DFT results

At the PBE level, BaSiOS2 in #121 shows a calculated VBM–CBM gap of 2.99 eV.

At the r2SCAN level, BaNiSn3 in #107 shows a net spin moment of 0.00 μB/atom.